Calculated properties

[HSE06 with independent particles, at long wavelengths] CoNa5O2Se (P4/mmm): long-wave birefringence by independent particles on HSE06's bands = 0.108, long-wave refractive index by independent particles on HSE06's bands = 1.88